DFT results

Ge$_4$Pt$_2$Rh (space group C2/m, monoclinic) / r2SCAN / number of 4d electrons per rhodium atom in filled states: 8.4 / occupied Rh 4d band center relative to the Fermi level: -2.98 eV / number of 5d electrons per platinum atom in filled states: 8.9 / occupied Pt 5d band center relative to the Fermi level: -4.14 eV / number of 4s electrons per germanium atom in filled states: 1.5 / occupied Ge 4s band center relative to the Fermi level: -8.83 eV
full-Heusler Na$_2$SbTl / r2SCAN+rVV10 / number of 6s electrons per thallium atom in filled states: 1.8 / centroid of the occupied Tl 6s PDOS (E$_{VBM}$ = 0): -5.77 eV / number of 6p electrons per thallium atom in filled states: 1.6 / number of 5s electrons per antimony atom in filled states: 1.7 / centroid of the occupied Sb 5s PDOS (E$_{VBM}$ = 0): -8.11 eV / number of 5p electrons per antimony atom in filled states: 4.1